{"compound": "amorphous Hf65Mg18Al17 oxide", "method": "r2SCAN+rVV10", "remark": "a learned potential made the glass", "harmonic specific heat at 100 K [J g⁻¹ K⁻¹]": 0.128, "harmonic specific heat at 150 K [J g⁻¹ K⁻¹]": 0.197, "harmonic specific heat at 200 K [J g⁻¹ K⁻¹]": 0.254, "harmonic specific heat at 250 K [J g⁻¹ K⁻¹]": 0.297, "harmonic specific heat at 300 K [J g⁻¹ K⁻¹]": 0.329, "harmonic specific heat at 400 K [J g⁻¹ K⁻¹]": 0.370}
{"compound": "SrAuP", "space_group": "P63/mmc", "system": "Pb substituting for Au, 1 in 8", "method": "DFT (r2SCAN)", "cell parameter a [Å]": 4.364, "c-axis length [Å]": 8.706, "doped-site bond distance d_avg, averaged over the 3 nearest neighbours [Å]": 2.753, "relative variation of the volume per atom [%]": 3.272}
{"compound": "Zr2TiN", "space_group": "Immm", "method": "DFT (r2SCAN)", "minimum titanium–nitrogen bond distance d_min [Å]": 2.04, "minimum zirconium–nitrogen bond distance d_min [Å]": 2.26}
{"compound": "Mg3Si2O5(OH)4", "space_group": "P31m", "method": "r2SCAN+rVV10", "average phonon frequency of the Mg atoms [1/cm]": 350, "average phonon frequency of the H atoms [1/cm]": 1644, "average phonon frequency of the Si atoms [1/cm]": 590, "average phonon frequency of the O atoms [1/cm]": 492}